Simulation summary

Calculations on electrons in BaSrMgSb2 (Cmc21) with r²SCAN with spin–orbit coupling (remark: The undoped crystal's own electrons and holes change the coefficient by 10 μV/K or more up to 10¹⁸ per cm³ at 900 K, and the second set's often at heavier doping and lower temperature too. Those values hang on the gap, and on giving electrons and holes the same relaxation time. r2SCAN usually makes a gap too narrow. HSE06 gives these bands a gap of 0.86 eV) yield a (PF/τ)_max (300 K) of 3.4 ×10¹⁰ W/(m K² s), a (PF/τ)_max (600 K) of 9.2 ×10¹⁰ W/(m K² s) and a (PF/τ)_max (900 K) of 18 ×10¹⁰ W/(m K² s).

With DFT-r2SCAN, we obtain for AuLaS2 (Pbcm, orthorhombic) a mass density of 7.20 g/cm3, an energy relative to the most stable decomposition products of 42 meV atom⁻¹ and a crystal binding energy relative to isolated atoms of 4.89 eV/atom.

Calculations on TiVWAl (F-43m) with DFT-r2SCAN yield a formation energy from the elements of -0.24 eV/atom.

With DFT-r2SCAN, we obtain for Pt3Lu5 (P6_3/mcm, hexagonal) a R at λ = 450 nm of 52 %, a R at λ = 550 nm of 56 %, a R at λ = 633 nm of 60 % and a R at λ = 650 nm of 60 %.